DFT results

Compound	Symmetry	Theory	Result
HfCrP	#189	PBEsol+DMFT	Sommerfeld coefficient 6.153 mJ/(mol K²)
BaTm2Se4	#62	r2SCAN+rVV10	C_V at 50 K 74.9 J/(mol K); C_V at 100 K 134.4 J/(mol K); C_V at 200 K 162.4 J/(mol K); C_V at 298 K 169.4 J/(mol K); C_V at 600 K 172.9 J/(mol K); C_V at 1000 K 174.3 J/(mol K)